DFT results

Ta5Mo2 [R-3m] by r²SCAN → volume of the conventional unit cell (hexagonal axes, Z = 3) 362.2 Å³